First-principles data

Ho2Ru2ScSi3 (Cmcm) by DFT (r2SCAN) (remark: 4f moments left out) => net moment 0.00 μB/formula unit
SbTeI (antimony telluroiodide) (Pnma) by DFT (r2SCAN) => total spin moment 0.00 μB/formula unit